{"compound": "magnesium zinc oxide MgZn2O3", "space_group": "No. 22", "method": "rigid-ion Morse (force field)", "unit cell volume [Å³]": 283.4, "number of formula units Z": 4, "volume per atom [Å³]": 11.81}
{"compound": "Lu2TeO6", "space_group": "No. 163", "method": "HSE", "unit cell volume (Z = 2) [Å³]": 235.8}
{"compound": "tungsten molybdenum oxide WMoO4", "space_group": "No. 65", "method": "PET-OMAD-S (machine-learned potential)", "unit cell volume (12 atoms) [Å³]": 130.9}
{"compound": "Ba2AgAs", "space_group": "Fm-3m", "method": "MS2", "unit cell volume (Z = 4) [Å³]": 515.6}